Simulation summary

Task: estimate the rVV10 result for WSeTe [P-3m1, no. 164].
Answer: volume of the conventional unit cell (Z = 2) 143.5 Å³

Task: estimate the r²SCAN result for LuBi2O4Br [P4/mmm, no. 123].
Answer: volume of the unit cell 136.8 Å³ and number of formula units Z 1